Within r2SCAN+U+rVV10, BrOV (Pmmn, orthorhombic) is found to have a barrier height for layer gliding of 4.36 meV/Å^2 and an interlayer sliding barrier (at the harder gap if there are two) of 4.36 meV/Å^2.

Within vdW-DF3-opt2, 3R-S2W is found to have a barrier height for layer gliding of 1.98 meV/Å^2.

Within r2SCAN+D4, As2Ge3Te6 (R-3m, rhombohedral) is found to have a barrier height for layer gliding of 1.86 meV/Å^2.